First-principles data

TaFeB4 (P6/mmm) | r²SCAN | energy above hull: 133 meV/atom | cohesive energy: 6.59 eV/atom | states at Fermi level: 0.20 per eV per atom | unenhanced Sommerfeld coefficient: 2.82 mJ/(mol K²) | density: 9.07 g/cm³ | formation energy with spin-orbit coupling: -0.356 eV/atom
Mn2PtAu6 (C2/m) | r²SCAN | energy above hull: 38 meV/atom | cohesive energy: 3.87 eV/atom | states at Fermi level: 0.29 per eV per atom | unenhanced Sommerfeld coefficient: 6.21 mJ/(mol K²) | density: 16.39 g/cm³ | formation energy with spin-orbit coupling: -0.246 eV/atom